Calculated properties

Cu6AlSn (Pmm2) was studied in DFT-r2SCAN, where its conventional cell volume equals 104.5 Å³ and its number of formula units Z equals 1. Within DFT-HSE06, YHfNO2 (I212121) is found to have a unit-cell volume (20 atoms) of 258.1 Å³.